Simulation summary

Within MACE-MPA-0 (machine-learned potential), K2AuCl4 in No. 123 is found to have a shear modulus (Hill average) of 6.78 GPa, a Young's modulus (Hill average) of 17.45 GPa, an elastic constant C11 of 32.85 GPa, an elastic constant C12 of 5.53 GPa, an elastic constant C13 of 6.49 GPa and an elastic constant C33 of 21.96 GPa. Within MACE-MPA-0 (machine-learned potential), V2FeGa in No. 40 is found to have a shear modulus (Hill average) of 57.30 GPa, a Young's modulus (Hill average) of 151.1 GPa, a Poisson's ratio (Hill average) of 0.318, a longitudinal speed of sound in a polycrystal of 5.368 km/s, a transverse speed of sound in a polycrystal of 2.771 km/s and an elastic Debye temperature of 396.4 K. SnSi2Ge3 in No. 44 was studied in PET-OMAD-S (machine-learned potential), where its shear modulus (Hill average) equals 34.10 GPa, its Young's modulus (Hill average) equals 87.36 GPa, its Poisson's ratio (Hill average) equals 0.281, its Vickers hardness (empirical estimate) equals 5.149 GPa, its longitudinal speed of sound in a polycrystal equals 4.904 km/s and its transverse speed of sound in a polycrystal equals 2.707 km/s. GaSeS in No. 53 was studied in PET-OMat-S (machine-learned potential), where its shear modulus (Hill average) equals 14.81 GPa, its Young's modulus (Hill average) equals 36.86 GPa, its Poisson's ratio (Hill average) equals 0.245, its longitudinal speed of sound in a polycrystal equals 3.319 km/s, its transverse speed of sound in a polycrystal equals 1.930 km/s and its elastic Debye temperature equals 217.5 K. Zn2Cd3S3Te2 in R3m was studied in PET-OMAD-S (machine-learned potential), where its shear modulus (Hill average) equals 19.15 GPa, its Young's modulus (Hill average) equals 51.33 GPa, its elastic constant C11 equals 81.46 GPa, its elastic constant C12 equals 38.42 GPa, its elastic constant C13 equals 36.04 GPa and its elastic constant C33 equals 99.68 GPa. Within vdW-DF3-opt2, BaScSnF in No. 129 is found to have a shear modulus (Hill average) of 20.82 GPa, a Young's modulus (Hill average) of 53.30 GPa, an elastic constant C11 of 76.62 GPa, an elastic constant C12 of 27.30 GPa and an elastic constant C13 of 31.48 GPa. Hf2Zr2VMoNi2 in No. 107 was studied in PET-OMat-S (machine-learned potential), where its shear modulus (Hill average) equals 39.35 GPa, its Young's modulus (Hill average) equals 106.8 GPa, its highest zone-centre vibration of the computed cell equals 212.3 cm⁻¹, its energy of mixing from HfZrMoNi and HfZrVNi in the P4mm structure equals -7.210 meV/atom, its Poisson's ratio (Hill average) equals 0.356 and its longitudinal speed of sound in a polycrystal equals 4.286 km/s. CoAlGe in No. 129 was studied in PET-OMat-S (machine-learned potential), where its shear modulus (Hill average) equals 61.43 GPa, its Young's modulus (Hill average) equals 157.4 GPa, its elastic constant C11 equals 190.7 GPa, its elastic constant C12 equals 52.79 GPa, its elastic constant C13 equals 88.33 GPa and its elastic constant C33 equals 271.9 GPa.